GaAl2B2N5 (space group R3m) (biaxial ε∥ = -1.5%, (0001) plane) was studied in GGA-PBEsol (remark: doubtful), where its c-axis phonon thermal conductivity κph at T = 300 K equals 15.76 W m-1 K-1.